Calculated properties

awaruite (Ni3Fe) by LDA -> net moment 4.56 μB/formula unit
MnSnGe (space group P4/nmm) by LDA (remark: not the ground state) -> net magnetic moment 2.56 μB per formula unit
cubic La6PbSn intermetallic (space group #225) by r²SCAN -> net magnetic moment 1.47 μB/formula unit
hexagonal GdHAt2 (space group #194) by rVV10 (remark: other calculations of this phase find no net moment) -> net magnetic moment 7.0 μB per formula unit
cubic cesium thallium copper fluoride (Cs2TlCuF6) (space group #225) by r²SCAN -> magnetic moment 0.00 μB/formula unit
tetragonal calcium cobalt silicide (CaCo2Si2) (space group #139) by r²SCAN -> net magnetic moment 0.00 μB/formula unit
Heusler Ru2TaAl by r2SCANh -> total spin moment per formula unit 0.00 μB
tetragonal GaSeI (space group #88) by r²SCAN -> magnetic moment per formula unit 0.00 μB